RuSn8 (P-62m); MACE-MPA-0 (machine-learned potential); unit cell volume (9 atoms): 230.2 Å³
monoclinic PdCo2Pt5Ni2 (P2/m); PET-OMat-S (machine-learned potential); unit cell volume (10 atoms): 138.4 Å³
ordered Hf0.5Zr0.5O2 (Cmmm); SevenNet-0 (machine-learned potential); unit cell volume (12 atoms): 156.4 Å³
tetragonal LaAg4Ga8 (I4/mmm); DFT-r2SCAN; unit cell volume: 480.2 Å³; number of atoms in the cell: 26; volume per atom: 18.47 Å³
trigonal BAl2AsSb2 (P3m1); AM05; unit cell volume (Z = 1): 140.6 Å³; volume per atom: 23.44 Å³
hexagonal Hf6InPb (P-6m2); SevenNet-0 (machine-learned potential); unit cell volume: 177.9 Å³; number of atoms in the cell: 8; volume per atom: 22.24 Å³
monoclinic TaNb2AsO10 (Pm); DFT-PBEsol; unit cell volume (14 atoms): 185.4 Å³; volume per atom: 13.24 Å³
orthorhombic CdGaPS (Pca21); DFT-r2SCAN; unit cell volume (Z = 4): 360.6 Å³
tetragonal In3GaAl2As6 (P-4m2); PET-OMAD-S+D3(BJ) (machine-learned potential); unit cell volume (12 atoms): 295.7 Å³; volume per atom: 24.64 Å³
MgGdP2 (I41/amd); PBE+U; unit cell volume: 649.3 Å³; number of atoms in the cell: 32
tetragonal BeCdSn2As4 (I-42m); r²SCAN+rVV10; unit cell volume: 395.2 Å³; number of formula units Z: 2; volume per atom: 24.70 Å³
AlB2-type HoB2; vdW-DF3-opt2; unit cell volume (Z = 1): 35.25 Å³